Q: What does rev-vdW-DF2 give for TaPd [Pmma, #51]?
A: The volume of the conventional unit cell (4 atoms) is 64.76 Å³.

Q: What does r2SCAN give for KNaO [Pnma]?
A: The unit-cell volume (Z = 4) is 188.3 Å³.

Task: estimate the LAK result for B13C2 [R-3m].
Answer: volume of the unit cell (hexagonal axes, Z = 3) 337.6 Å³

Task: estimate the r2SCAN result for CsTi24Ta6Ga9C18O6 [P-62m].
Answer: unit-cell volume (64 atoms) 860.8 Å³

Task: estimate the PBEsol result for B4Sb3As [P-43m, #215].
Answer: cell volume 137.0 Å³ and number of formula units Z 1

Task: estimate the HSEsol result for RbAgHgTe2 [Cccm, #66].
Answer: unit cell volume 638.6 Å³ and number of atoms in the cell 20

Task: estimate the r2SCAN result for MgBeGe2As3P [P1, #1].
Answer: conventional cell volume 172.3 Å³ and number of atoms in the cell 8

Q: What does PBEsol give for Pb2CoHgO4 [P4/mmm]?
A: The unit-cell volume (Z = 1) is 129.3 Å³ and the volume per atom is 16.17 Å³.

Q: What does LDA give for Sr4BaS5 [I4/mmm, #139]?
A: The unit cell volume is 537.8 Å³ and the number of formula units Z is 2.

Q: What does EAM (force field) give for TiWPt2Al4 [Pmm2]?
A: The unit cell volume (Z = 1) is 130.4 Å³ and the volume per atom is 16.29 Å³.

Q: What does HSE06+D3 give for BiO(IO3) [Pca21]?
A: The cell volume V (24 atoms) is 347.3 Å³ and the volume per atom is 14.47 Å³.

Task: estimate the HSE06 result for Rb2IBrF2 [Cmcm, #63].
Answer: unit cell volume 708.1 Å³ and number of atoms in the cell 24

Task: estimate the PBE0 result for Mg3HgTe4 [P-43m, #215].
Answer: volume of the conventional unit cell 272.2 Å³ and number of formula units Z 1

Q: What does r²SCAN+D3(BJ) give for TiPtSn2S8 [P2/m, #10]?
A: The cell volume is 255.2 Å³ and the number of formula units Z is 1.

Task: estimate the PBEsol result for Ag2GaBO4 [I-4, #82].
Answer: unit cell volume (16 atoms) 178.0 Å³

Q: What does r2SCAN give for Sc2Co2Sn [Cmmm, #65]?
A: The cell volume V (Z = 2) is 175.3 Å³ and the volume per atom is 17.53 Å³.

Task: estimate the r2SCAN result for BaCaTe4 [P4/nbm].
Answer: unit-cell volume (12 atoms) 424.5 Å³

Q: What does r2SCAN give for Mg2ZrAg2Ga2 [C2/m, #12]?
A: The unit-cell volume (Z = 2) is 268.4 Å³.

Task: estimate the PBEsol result for Ga2Te5 [I4/m, #87].
Answer: volume of the unit cell 419.0 Å³ and number of atoms in the cell 14

Q: What does MACE-MPA-0 (machine-learned potential) give for Y6In2N [Fm-3m, #225]?
A: The volume of the unit cell is 924.8 Å³ and the number of atoms in the cell is 36.

Q: What does PET-OMAD-S (machine-learned potential) give for Ti4ZnInO2 [P-6m2, #187]?
A: The unit cell volume (8 atoms) is 106.8 Å³.

Q: What does HSE06 give for Ca2Nb2O7 [C2/m, #12]?
A: The cell volume (Z = 2) is 352.8 Å³.

Q: What does r2SCAN give for LaAuBi2 [P4/nmm, #129]?
A: The cell volume is 225.8 Å³ and the number of formula units Z is 2.

Task: estimate the r2SCAN result for Sr2IrH5 [I4mm, #107].
Answer: unit cell volume 222.7 Å³, number of formula units Z 2 and volume per atom 13.92 Å³